CrSiO2 in P2/c
functional: hybrid DFT (HSE06)
computed E_gap: 0.00 eV

SrSiTeO6 in P312
functional: hybrid DFT (HSE06)
computed E_gap: 5.42 eV

Ag5Zn2Ga2 in P-1
functional: DFT (r2SCAN)
computed E_gap: 0.00 eV

Sr2MgSn(110) slab in Fm-3m, 14.2 Å thin film
functional: hybrid DFT (HSE06)
computed E_gap: 0.00 eV

CdCN2 in R-3m, +3% biaxial strain in the (11-20) plane
functional: revPBE0
computed E_gap: 4.06 eV

Hf3Sn in Pm-3n, lattice parameters set to Nb3Sn values
functional: OFR2
computed E_gap: 0.00 eV

TaW6Cu in P4/mmm
functional: DFT (r2SCAN)
computed E_gap: 0.00 eV

rock salt lead monotelluride, +1.2% [111] uniaxial strain
functional: DD-RSH-CAM
computed E_gap: 0.94 eV
expt.: unstrained PbTe (Fm-3m): band gap = 0.3 eV (approximate)

Ba4SiGeO8 in Pmn21, at 4 GPa
functional: PBE0-1/3
computed E_gap: 7.99 eV

TlMnCrI6 in P312
functional: hybrid DFT (HSE06)
computed E_gap: 1.22 eV

ScHCl2 in P63/mmc
functional: hybrid DFT (HSE06)
computed E_gap: 4.17 eV

RbZn4SbO7 in P63mc
functional: hybrid DFT (HSE06)
computed E_gap: 2.84 eV